First-principles data

cubic RbH(100)/cubic BaSnO3(100), lattice match 2 by r2SCAN+rVV10 -> ideal work of separation (W_sep) 1.99 J/m2, minimum atom–atom distance between film and substrate 1.88 Å, interfacial dipole shift -3.17 eV
YbPd (Pm-3m), (100) surface, ending in Pd over Yb by r²SCAN -> E_vac − EF 4.54 eV
dithorium oxide phosphate(001) (Cmce), outermost layer O, subsurface P by r²SCAN -> occupied surface-state energy relative to the VBM 0.97 eV, E_CBM − ESS (lowest unoccupied surface state) 0.22 eV, half the trace of the surface stress tensor (tensile positive) 1.2 N/m
GaLaSr2O (P4/mmm) by r2SCAN+rVV10 -> avg. Bader charge (Sr) 1.25 e, avg. Bader charge (La) 1.26 e, avg. Bader charge (Ga) -2.26 e, avg. Bader charge (O) -1.51 e